DFT results

compound & symmetry & case & theory & remark & result & observed \\
\hline
SrPtZn & Pnma & - & r²SCAN & - & reflectance at a wavelength of 450 nm 47 %; reflectance at a wavelength of 550 nm 57 %; reflectance at a wavelength of 633 nm 51 %; reflectance at a wavelength of 650 nm 50 % & - \\
CsAsH & C2/m & - & r²SCAN & - & computed largest gap near E$_F$ 0.906 eV; computed energy gap between occupied and unoccupied states 0.906 eV & - \\
InAlSb$_2$ & P$\bar{4}$m2 & V$_{In}$ defect & r²SCAN+rVV10 with HSE06 band edges & - & photoluminescence linewidth at 300 K for recombination of a valence-band hole with the defect in charge state -3 0.17 eV & - \\
Tl$_2$MgPu$_3$O$_{12}$ & C2/m & - & r²SCAN shifted to the HSE06 gap & - & computed energy difference ΔE (absorption onset minus band gap) 0.02 eV; optical absorption edge at 10 μm⁻¹ (direct transitions only) 2.60 eV; direct absorption coefficient at 589 nm 0.00 per μm; theoretical maximum power conversion efficiency of a 0.5 μm thick solar cell from direct absorption 10.4 % & - \\
Rb$_3$NbSe$_3$Te & R3m & - & DD-r²SCANH & - & computed band-gap energy 3.41 eV & - \\
FePt2Ni & P4/mmm & Sn substituting for Ni, 1 in 8 & r²SCAN & - & a 3.891 Å; lattice constant c 3.658 Å; average distance from the impurity site to the 12 nearest atoms 2.778 Å; volume change per atom 2.265 % & - \\
NaAuS & Cmcm & - & PET-OMat-S (machine-learned potential) & - & lowest optical-branch frequency at the BZ center (negative for an imaginary mode) 37.74 cm⁻¹; average κ$_L$ at 300 K 1.119 W/m·K; Tr(κ$_L$)/3 at 300 K with zero isotopic mass variance 1.122 W/m·K & - \\
rhombohedral AgTaO$_3$ & R3c & - & HSE06 & - & ΔH$_f$ -2.09 eV/atom & - \\
Ca$_4$SeS$_3$ & P4/mmm & - & r²SCAN & - & E$_{hull}$ 10 meV atom⁻¹; crystal binding energy relative to isolated atoms 4.88 eV/atom; mass density 2.92 g cm⁻³ & - \\
Ti2O3 & Immm & - & r²SCAN+U & - & Pugh's ductility index (B/G) 2.29; longitudinal speed of sound 8.34 km/s; transverse sound velocity 4.38 km/s; Debye sound velocity v$_D$ 4.90 km/s; Debye temperature 651 K; lower limit of lattice thermal conductivity 1.9 W/m·K & Ti2O3 (phase not stated): Debye temperature = 672 K (3 to 15 K, calorimetric, low-temperature heat capacity); Ti2O3 (α-Al2O3 type, R-3c): longitudinal speed of sound = 8.523 km/s (300 K, Hill average of single-crystal constants, ultrasonic pulse), transverse speed of sound = 4.529 km/s (300 K, Hill average of single-crystal constants, ultrasonic pulse) \\
Ba$_3$CrZr$_2$O$_9$ & C2/m & - & r²SCAN+U & - & compression modulus 165 GPa & - \\
SrNiSn$_3$ & I4mm & dilute Si dopant & r²SCAN & it replaces Sn; with a chemical potential of -0.03 eV for the replaced atom & solution energy E$_{sol}$ (elemental solute reference) 0.23 eV & - \\
La$_2$Pd$_4$InGe$_3$ & P$\bar{4}$m2 & - & r²SCAN & - & imaginary part of the interband dielectric function at 3 eV 8.4; imaginary part of the interband dielectric function at 5 eV 7.8 & - \\
GdAlO$_3$ & R$\bar{3}$c & - & HSE06 & - & optical permittivity ε$_{opt}$ 4.00; n 2.00; birefringence 0.036; below-gap reflectance 0.111; electronic polarisability 6.14 Å³ per formula unit & - \\
Ca2MnGeO6 & P21/c & at 600 K & r²SCAN+U & - & third-order anharmonic force in classically sampled thermal configurations as a percent of the harmonic force 21; percentage of the inverse lifetime of heat-carrying phonons due to four-phonon collisions 12; percent of lattice heat conduction due to interband phonon tunneling 27 & - \\
Hg$_4$CdSe$_2$Te$_3$ & Imm2 & - & r²SCAN & - & cell volume per atom 32.9 Å^3/atom & - \\
In$_2$AlGaSbAs$_3$ & Cm & - & PBEsol & - & lowest optical-branch frequency at the BZ center (negative for an imaginary mode) 55.51 cm⁻¹ & - \\
NbNiRhIr & Pmmm & - & r²SCAN & - & nearest-neighbour Nb–Ir distance 2.68 Å; nearest-neighbour Ni–Rh distance 2.68 Å & - \\
VCoRhGa & F$\bar{4}$3m & - & r²SCAN & - & reflectance dip wavelength 440 nm; R$_{min}$ at the reflectivity dip 58 % & - \\
Y2PdAuGa4 & Amm2 & - & r²SCAN & - & average interband contribution to Im(ε) in the 800–2500 nm range 32 & - \\
Zr$_5$OsIr$_2$ & Amm2 & - & r²SCAN & - & mass density 11.08 g cm⁻³; E$_{hull}$ (compound itself excluded from the hull) 50 meV atom⁻¹; crystal binding energy relative to isolated atoms 7.03 eV/atom; density of states at the Fermi energy 0.81 per eV per atom & - \\
CaMgP$_2$O$_7$ & P$\bar{1}$ & Li$_{Mg}$ defect, defect formation energy minimized over growth conditions & r²SCAN with HSE06 band edges & further charges may be stable & defect formation enthalpy with the Fermi energy at midgap -0.39 eV & - \\
AgCuMgSiTe$_3$Se & P1 & - & HSE06 & - & hole Fermi surface complexity factor (HSE06) 1.0; HSE06 hole effective mass along the lightest direction 0.26 mₑ; HSE06 hole effective mass along the heaviest direction 0.97 mₑ; min[E$_{VB1}$(k) − E$_{VB2}$(k)] for the top two valence bands near the VBM (HSE06) 0.06 eV; assured valence-band Fermi surface complexity factor N$_v$*K* from HSE06 1.0; assured hole density-of-states effective mass (HSE06) 0.47 mₑ & - \\
YBi$_2$O$_4$Cl & P4/mmm & p-type carriers & r²SCAN with spin–orbit coupling & - & thermoelectric power (TEP) at 300 K with doping of 1e+18 per cubic centimetre 577 μV/K; thermoelectric power (TEP) at 300 K with doping of 1e+19 per cubic centimetre 380 μV/K; thermoelectric power (TEP) at 300 K with doping of 1e+20 per cubic centimetre 193 μV/K; thermoelectric power (TEP) at 300 K with doping of 1e+21 per cubic centimetre 73 μV/K & - \\
Ag2BeSnS4 & I-42m & - & r²SCAN with spin–orbit coupling & The undoped crystal's own electrons and holes change the coefficient by 10 μV/K or more up to 10¹⁹ per cm³ at 900 K, and the second set's often at heavier doping and lower temperature too. Those values, of which some even have their sign reversed, hang on the gap, and on giving electrons and holes the same relaxation time. r2SCAN usually makes a gap too narrow. HSE06 gives these bands a gap of 1.45 eV & undoped a-axis Seebeck coefficient at 600 K -473 μV/K; undoped a-axis Seebeck coefficient at 900 K -334 μV/K; S$_c$ (undoped, 600 K) -267 μV/K; S$_c$ (undoped, 900 K) -193 μV/K & - \\
Bi$_2$HgCaBa & Cmc2$_1$, no. 36 & - & r²SCAN+rVV10 & - & Ba 5d partial density of states at the Fermi level per eV per Ba atom 0.001; Ca 3d partial density of states at the Fermi level per eV per Ca atom 0.001; Hg 5d partial density of states at the Fermi level per eV per Hg atom 0.00; Bi 6s partial density of states at the Fermi level per eV per Bi atom 0.00; Bi 6p partial density of states at the Fermi level per eV per Bi atom 0.005 & - \\
Ba$_3$Al$_2$P$_4$ & Pnma & - & r²SCAN with spin–orbit coupling & - & σ$_a$/τ (undoped, 900 K) 0.00076 ×10¹⁸ per Ω m s; σ$_{bb}$/τ at zero doping and T = 900 K 0.00020 ×10¹⁸ per Ω m s; σ$_c$/τ (undoped, 900 K) 0.00021 ×10¹⁸ per Ω m s & - \\
C$_{13}$H$_{14}$BrNO$_3$S & P$\bar{1}$ & - & r²SCAN+rVV10 & - & 2p orbital population per C atom (occupied states) 2.9; occupied C 2p band center relative to the valence band maximum -4.25 eV; 1s orbital population per H atom (occupied states) 0.6; occupied H 1s band center relative to the valence band maximum -5.53 eV; 2p orbital population per O atom (occupied states) 4.9; occupied O 2p band center relative to the valence band maximum -2.71 eV & - \\
BaSr$_2$CaSeS$_3$ & Pm & - & PBEsol & - & static dielectric constant 14.3 & - \\
LaCu2Al2 & I4/mmm & - & r²SCAN & - & ρλ along the worst axis 17.8 ×10⁻¹⁶ Ω m² & - \\
CaLaAgF$_6$ & P3 & - & HSE06 & - & computed band-gap energy 5.51 eV & - \\
Ag$_3$BiFe$_4$O$_{12}$(111) & Im$\bar{3}$ & - & r²SCAN & may be polar & surface formation energy 1.06 J/m2 & - \\